Simulation summary

At the r2SCAN, quasi-harmonic to first order, at constant pressure, with the electrons' part, if any level, cesium vanadium nitride (CsVN₂) [Fd3̄m, No. 227] shows a CP (r²SCAN, T = 300 K) of 78.8 J/(mol K).

At the r2SCAN, quasi-harmonic to first order, at constant pressure, with the electrons' part, if any level, VAs [Cmcm] shows a CP (r²SCAN, T = 300 K) of 46.8 J/(mol K).

According to r2SCAN, quasi-harmonic to first order, at constant pressure, with the electrons' part, if any, Na5Ca4(AsO4)4F [I-4] has a CP (r²SCAN, T = 300 K) of 603 J/(mol K).

According to r2SCAN, quasi-harmonic to first order, at constant pressure, with the electrons' part, if any, Pa₂GeS [P4/mmm, No. 123] has a CP (r²SCAN, T = 300 K) of 98.4 J/(mol K).

At the r2SCAN, quasi-harmonic to first order, at constant pressure, with the electrons' part, if any level, Co₃Ni₇ intermetallic [C2/m, No. 12] shows a CP (r²SCAN, T = 300 K) of 240 J/(mol K).

At the r2SCAN, quasi-harmonic to first order, at constant pressure, with the electrons' part, if any level, GaAl2V3O12 [C2] shows a CP (r²SCAN, T = 300 K) of 311 J/(mol K).

At the r2SCAN, quasi-harmonic to first order, at constant pressure, with the electrons' part, if any level, alpha-TbB₃O₆ shows a CP (r²SCAN, T = 300 K) of 143 J/(mol K).

At the r2SCAN, quasi-harmonic to first order, at constant pressure, with the electrons' part, if any level, FeCo intermetallic [Fd3̄m, No. 227] shows a CP (r²SCAN, T = 300 K) of 46.4 J/(mol K).

According to r2SCAN, quasi-harmonic to first order, at constant pressure, with the electrons' part, if any, BaLaOF₃ [P4/nmm, No. 129] has a CP (r²SCAN, T = 300 K) of 139.2 J/(mol K).

According to r2SCAN, quasi-harmonic to first order, at constant pressure, with the electrons' part, if any, Mg₂SiO₄ [P3̄m1, No. 164] has a CP (r²SCAN, T = 300 K) of 119.0 J/(mol K). When Mg2SiO4 (forsterite, Pnma) is measured, the heat capacity is 119 J/(mol K) (300 K).

According to r2SCAN, quasi-harmonic to first order, at constant pressure, with the electrons' part, if any, zirconium manganese germanide (ZrMnGe) [P6̄2m, No. 189] has a CP (r²SCAN, T = 300 K) of 71.7 J/(mol K).

At the r2SCAN, quasi-harmonic to first order, at constant pressure, with the electrons' part, if any level, Co4RhIr [P4/mmm] shows a CP (r²SCAN, T = 300 K) of 145.2 J/(mol K).